DFT results

Within r²SCAN+rVV10, FeTaSe3 (P21/m) is found to have a ρ of 7.19 g/cc.
Ga3Al3N5As (P3m1, no. 156) was studied in r²SCAN, where its ρ equals 4.824 g/cc, its mean NN distance equals 1.954 Å, its a-axis length equals 3.258 Å, its c equals 16.29 Å and its mean bond length between the N site and its 4 nearest neighbours equals 1.958 Å.
Ti3Cu2O (P4132) was studied in r²SCAN, where its ρ equals 6.32 g/cc, its E_hull (compound itself excluded from the hull) equals 38 meV per atom, its cohesive energy Ec equals 5.14 eV per atom and its DOS at the Fermi level equals 0.67 per eV per atom.
CeNiAs (cerium nickel arsenide) (P-6m2, no. 187) was studied in r²SCAN, where its ρ equals 7.78 g/cc.
Within r²SCAN+rVV10, Gd5Bi3 intermetallic (P63/mcm, no. 193) is found to have a ρ of 9.88 g/cc, an E_hull (compound itself excluded from the hull) of 0 meV per atom, a cohesive energy Ec of 4.55 eV per atom and a DOS at the Fermi level of 0.37 per eV per atom.
Within r²SCAN+rVV10, Cu2C3N3H5I2 (P-1, no. 2) is found to have a ρ of 3.56 g/cc.
Within r²SCAN+rVV10, amorphous Zr0.46Y0.22Hf0.21Si0.11O1.89 (remark: a learned potential made the glass) is found to have a mass density of 6.049 g/cc, a Young's modulus of 135.647 GPa, a ⟨CN_cation⟩ of 6.316, a mean bond length of 2.140 Å and a formation energy per atom of -3.664 eV per atom.
Within r²SCAN+rVV10, Ta5VSe4 (tantalum vanadium selenide) (Cmmm, no. 65) is found to have a ρ of 11.23 g/cc, a mean NN distance of 2.686 Å, an a-axis length of 4.735 Å, a lattice parameter b of 16.77 Å, a c of 4.736 Å and an average bond length from Ta to its 10 closest atoms of 2.826 Å.
ordered Sn0.25Ge0.75Pb2 (P3m1, no. 156) was studied in r²SCAN, where its ρ equals 7.595 g/cc, its mean NN distance equals 2.815 Å, its a-axis length equals 4.657 Å, its c equals 23.21 Å and its mean bond length between the Pb site and its 4 nearest neighbours equals 2.896 Å.
Within r²SCAN+U, FeAuO3 (Pnma) is found to have a ρ of 8.64 g/cc and an E_hull (compound itself excluded from the hull) of 36 meV per atom.
Within r²SCAN, Mg2SiO4 (I-42d, no. 122) is found to have a ρ of 3.007 g/cc, a mean NN distance of 1.732 Å, an a-axis length of 6.928 Å, a c of 6.475 Å and a mean bond length between the Mg site and its 4 nearest neighbours of 1.982 Å. As measured, Mg2SiO4 (olivine, Pnma) has a density of 3.22 g/cm³.
BaTa8O14 (barium tantalum oxide) (Pbam, no. 55) was studied in r²SCAN, where its ρ equals 10.49 g/cc, its E_hull (compound itself excluded from the hull) equals -13 meV per atom and its cohesive energy Ec equals 7.42 eV per atom.